NaBiCu2O4 in Cmcm; r²SCAN; total magnetic moment: 0.00 μB/formula unit
Y4PtTe3 in Pm-3m; r²SCAN; total magnetic moment: 1.32 μB/formula unit
Na2MgMn3Cl11 in Cm; r²SCAN+U (remark: the magnetic order is undecided); total magnetic moment: 14.00 μB/formula unit
YbFe4Al8 in I4/mmm; r²SCAN; total magnetic moment: 7.52 μB/formula unit
HfCu2Si2 in P-3m1; r²SCAN; total magnetic moment: 0.00 μB/formula unit
HfVPtTe6 in P3m1; LDA (remark: another spin order may be lower); total magnetic moment: 1.42 μB/formula unit
Zn11Mn6Fe6O32 in R-3m; r²SCAN+U; total magnetic moment: 0.00 μB/formula unit
Fe4Ni5 in I4/mmm; r²SCAN; total magnetic moment: 15.53 μB/formula unit
LaIr5 in P6/mmm; r²SCAN+rVV10; total magnetic moment: 0.00 μB/formula unit
LiNiMnO4 in Imma; HSE06; total magnetic moment: 4.00 μB/formula unit
Li2VCrO4 in C2/m; HSE06; total magnetic moment: 0.00 μB/formula unit
CuBe2GaSe4 in I-42m; HSE06; total magnetic moment: 0.00 μB/formula unit
LiVMoCl6 in P312; r²SCAN+U+rVV10; total magnetic moment: 0.00 μB/formula unit
Co3N in P6322; r²SCAN; total magnetic moment: 0.00 μB/formula unit
KTaN2 in Cm; r²SCAN; total magnetic moment: 0.00 μB/formula unit
Y2ReIr3 in R-3m; r²SCAN; total magnetic moment: 0.00 μB/formula unit